At the r²SCAN level, Li5ScSn6 (space group P2/m) shows a unit cell volume (12 atoms) of 249.6 Å³ and a volume per atom of 20.80 Å³.
At the GGA-PBEsol level, CuFeI4 (copper iron iodide) (space group No. 82) (remark: not the ground state) shows a unit cell volume of 409.1 Å³, a number of atoms in the cell of 12 and a volume per atom of 34.09 Å³.
At the r2SCAN+rVV10 level, L10-ordered MnGa (remark: not the ground state; doubtful: it relaxed to a cell whose proportions differ from the given one's by over 8%) shows a unit cell volume (2 atoms) of 29.21 Å³.
At the r2SCAN+rVV10 level, Pb2CdBr6 (space group P-31m) shows a unit cell volume (9 atoms) of 300.7 Å³.